DFT results

Formula & Space group & Theory & Result \\
\hline
BaZnSbF & P4/nmm & r²SCAN+rVV10 & cell volume 189.5 Å³; number of formula units Z 2 \\
AgCu$_6$ & R-3m, rhombohedral & PBEsol & cell volume (hexagonal axes) 256.3 Å³; number of atoms in the cell 21 \\